Ga5As3S3 (Pmm2), N on S's site, site 2h at 0.5 0.34 0.27
functional: r2SCAN with HSE06 band edges
remark: further charges may be stable
(0/-) acceptor level above the valence band: 0.05 eV
(0/-) acceptor level below the conduction band: 1.66 eV

SrB2PbO6 (R-3), +3% biaxial strain in the (0001) plane
functional: DFT-r2SCAN
mean atomic volume: 12.9 Å³ per atom

potassium sodium barium bromide (KNaBa₂Br₆) (R3, No. 146)
functional: DFT-PBEsol
lowest zone-centre optic mode frequency (negative when imaginary): 38.46 cm⁻¹
average electronic part of the relative permittivity: 2.884
polarization-averaged long-wavelength refractive index: 1.698
extraordinary minus ordinary refractive index: -0.010

indium aluminum nitride (InAl₃N₄) (Cm, No. 8), In 3d5/2 core-level photoemission
functional: DFT-HSE06
binding energy relative to the valence band maximum: 439.83 eV

hafnium platinum selenide (Hf₃PtSe₈) (P1̄, No. 2), P-1 order
functional: PET-OMAD-S+D3(BJ) (machine-learned potential)
compression modulus: 45 GPa

Ca4IrZn (C2/c), (001) surface, 11.0 Å film
functional: DFT-PBEsol
work function Φ: 2.89 eV

PbMnBr₂I₂ (C2/m, No. 12)
functional: rVV10
lowest zone-centre optic mode frequency (negative when imaginary): 37.05 cm⁻¹

sodium strontium manganese iodide (Na₂SrMnI₆) (R3, No. 146)
functional: r2SCAN+U+rVV10
separation of the two highest valence bands in the VBM spin channel: 0.00 eV